When orthorhombic HgCdPo₂(100) surface (Pnma) is calculated with r²SCAN+rVV10, the specific surface energy is 0.21 J/m².
We ran r²SCAN+SOC on electron transport in monoclinic GaAl₂Sb₃ (Cc) (remark: The undoped crystal's own electrons and holes change the coefficient by 10 μV/K or more up to 10¹⁸ per cm³ at 900 K, and the second set's often at heavier doping and lower temperature too. Those values hang on the gap, and on giving electrons and holes the same relaxation time. r2SCAN usually makes a gap too narrow. HSE06 gives these bands a gap of 1.35 eV) and found that its peak relaxation-time-normalized power factor at 300 K is 28 ×10¹⁰ W/(m K² s), its peak relaxation-time-normalized power factor at 600 K is 66 ×10¹⁰ W/(m K² s) and its peak relaxation-time-normalized power factor at 900 K is 110 ×10¹⁰ W/(m K² s).
We ran r²SCAN on Y2ScMgN (P4/mmm) and found that its mean Y Bader volume is 20.1 Å3, its mean Sc Bader volume is 17.4 Å3, its mean Mg Bader volume is 33.5 Å3 and its mean N Bader volume is 16.7 Å3.
We ran r²SCAN+rVV10 on orthorhombic rubidium cadmium chloride (RbCdCl₃) (Pnma) (at 300 K) and found that its lattice thermal conductivity is 0.90 W/(m K), its isotopically pure κph is 0.90 W/(m K), its lattice thermal conductivity including grain-boundary scattering (100 nm grains) is 0.77 W/(m K), its phonon thermal diffusivity is 0.60 mm²/s, its CV per unit volume is 1.50 MJ/(m³ K) and its heat-capacity-weighted anharmonic linewidth-to-frequency ratio in percent is 5.6.
We ran r²SCAN+SOC on monoclinic CaZrGeO₅ (C2/c) and found that its valence-band spin splitting is 0.00 meV, its spin-splitting parameter α of the valence band is 0.00 eV Å, its conduction-band spin splitting is 0.00 meV and its linear spin-splitting coefficient of the conduction band is 0.00 eV Å.
When monoclinic Am(NO₃)(SO₄)·3H₂O (P2₁/m) is calculated with r²SCAN+rVV10, the formation energy is -1.39 eV atom⁻¹.
We ran r²SCAN on Bi6TaO12 (R-3) and found that its bismuth electric field gradient (Vzz) is -23.5 ×10²¹ V/m², its electric field gradient asymmetry η at the bismuth nucleus is 0.58, its absolute value of the nuclear quadrupole coupling constant of bismuth is 240 MHz, its highest NQR transition frequency for Bi is 38.9 MHz, its tantalum electric field gradient (Vzz) is 1.15 ×10²¹ V/m² and its electric field gradient asymmetry η at the tantalum nucleus is 0.00.
When Sr2MnRh4Sn3 (P-4m2) is calculated with r²SCAN, the ρλ product along the least favorable axis is 28.6 ×10⁻¹⁶ Ω m².
When a NbAs₂ (001) (C2/m)/K₂S₃ (110) (Cmc2₁) stack is calculated with r²SCAN+rVV10, the minimum interfacial distance is 2.36 angstrom and the interfacial dipole is 0.72 eV.
We ran MACE-MPA-0 (machine-learned potential) on trigonal HfTi₃C₂As₂ (P3m1) and found that its single-crystal elastic constant C44 is 117.4 GPa, its VRH Poisson's ratio is 0.269, its longitudinal sound velocity vl (polycrystalline) is 6.278 km/s, its polycrystalline transverse sound velocity is 3.529 km/s and its θD from elastic constants is 486.3 K.
We ran PBEsol on rock-salt RaSe (Fm-3m) and found that its volume is 38.4 Å³/atom.
When tetragonal Mg₃Ga (I4/mmm) is calculated with r²SCAN, the L* is 94, the a* is 0.00, the CIELAB b* (+ yellow, − blue) is 1 and the C* (CIELAB color) is 1.
When rhombohedral LuAl(BO₃)₂ (R3̄) is calculated with r²SCAN, the E_hull is 10 meV per atom, the cohesion energy is 6.88 eV atom⁻¹ and the crystallographic density Dx is 5.60 g/cm^3.
We ran PBEsol on a neutral Si interstitial in Sr3Pd3Si (P-1) (28-atom cell, from the pure elements) and found that its formation enthalpy is 0.43 eV.
When CrNi5C2N2 (Cm) (at 3 GPa) is calculated with LDA, the N(E) within ~0.2 eV of EF is 0.586 states/eV per atom.
When orthorhombic ScAuGa₂ (Cmcm) is calculated with r²SCAN, the N(EF) including spin-orbit coupling is 0.40 per eV per atom.
We ran r²SCAN on a (110) slab of orthorhombic silver copper sulfide (AgCuS) (Pnma) (outermost layer Ag, subsurface Cu₂S₂, from the bulk band edges) and found that its surface ionisation energy is 5.02 eV.
We ran r²SCAN on cubic CrAsSe (P2₁3) (at 600 K) and found that its wavenumber below which vibrational modes carry 50% of the heat current is 66 cm^-1 and its wavenumber below which vibrational modes carry 90% of the heat current is 126 cm^-1.
When Cs2BeSnTe4 (Fddd) is calculated with r²SCAN+rVV10, the E_hull is 43 meV per atom, the cohesion energy is 3.10 eV atom⁻¹, the crystallographic density Dx is 4.65 g/cm^3 and the ΔEf with SOC is -0.729 eV atom⁻¹.
We ran r²SCAN on orthorhombic TaV₅S₂ (Immm) (remark: metallic, and in good metals electrons carry most of the heat) and found that its K/μ is 1.87, its speed of longitudinal sound waves is 6.14 km/s, its shear sound velocity is 3.43 km/s, its average acoustic velocity is 3.82 km/s, its Debye temperature (ΘD) is 474 K and its theoretical minimum κL is 1.3 W/(m K).
When orthorhombic Fr₂SnAs₂ (Ibam) is calculated with r²SCAN+rVV10, the formation energy is -0.55 eV atom⁻¹.
We ran r²SCAN on YZn5 (P6/mmm) and found that its computed band gap is 0.00 eV.
We ran r²SCAN on tetragonal Ca₂Au₃ZnGe₄ (P4̄m2) and found that its Re εr at 633 nm wavelength is 2.5 and its ε″(633 nm) is 13.
We ran r²SCAN on triclinic C₈H₂₄AsInSi₂ (P1̄) and found that its non-SOC r2SCAN band gap is 4.13 eV.